Calculated properties

Ti6Al2O (P-3m1) | vdW-DF3-opt1 | cell volume: 132.9 Å³ | number of formula units Z: 1
Al2SeS (Pmn21) | MACE-MPA-0 (machine-learned potential) (remark: doubtful: it relaxed to a cell whose proportions differ from the given one's by over 8%) | volume of the unit cell: 201.3 Å³ | number of formula units Z: 2
ordered In0.5Al0.5S (Pnma) | r2SCAN | unit-cell volume (16 atoms): 395.8 Å³ | volume per atom: 24.73 Å³
CsNaThCl6 (P-31c) | r2SCAN+rVV10 | cell volume: 655.6 Å³ | number of atoms in the cell: 18 | volume per atom: 36.42 Å³
AgCd2TlS4 (I-42m) | r2SCAN | unit cell volume (Z = 2): 408.0 Å³ | volume per atom: 25.50 Å³
Cs3KNa4Se4 (P-43m) | PBEsol+D3 | volume of the unit cell: 438.4 Å³ | number of formula units Z: 1
GaAlN2 (P3m1) | SevenNet-0 (machine-learned potential) | unit-cell volume: 134.0 Å³ | number of formula units Z: 3
Ba9MnSn8Ge9 (R3m) | r2SCAN | volume of the conventional unit cell (hexagonal axes): 2572 Å³ | number of atoms in the cell: 81